Calculated properties

Q: What does DFT-r2SCAN give for Ca3Pd2Cu7 (R-3m)?
A: The hull distance is 64 meV/atom, the cohesive energy is 3.71 eV/atom, the DOS at E_F is 0.42 per eV per atom, the Sommerfeld parameter γ from the bare DOS at E_F is 11.8 mJ/(mol K²) and the theoretical density is 6.61 g/cm^3.

Task: estimate the DFT-r2SCAN result for Ca5Pd2 (C2/c).
Answer: hull distance 0.0 meV/atom, cohesive energy 3.14 eV/atom, DOS at E_F 0.57 per eV per atom, Sommerfeld parameter γ from the bare DOS at E_F 9.38 mJ/(mol K²) and theoretical density 3.26 g/cm^3

Q: What does DFT-r2SCAN give for HgTl2Pb2 (I4/mmm)?
A: The hull distance is 8 meV/atom, the cohesive energy is 2.07 eV/atom, the DOS at E_F is 0.39 per eV per atom, the Sommerfeld parameter γ from the bare DOS at E_F is 4.60 mJ/(mol K²), the theoretical density is 11.38 g/cm^3 and the formation enthalpy with spin-orbit coupling is -0.018 eV/atom.

Task: estimate the DFT-r2SCAN result for Gd2OsIrP2O2 (P-4m2).
Answer: hull distance 0.0 meV/atom, cohesive energy 6.58 eV/atom, DOS at E_F 0.14 per eV per atom, Sommerfeld parameter γ from the bare DOS at E_F 2.64 mJ/(mol K²), theoretical density 10.26 g/cm^3 and formation enthalpy with spin-orbit coupling -2.098 eV/atom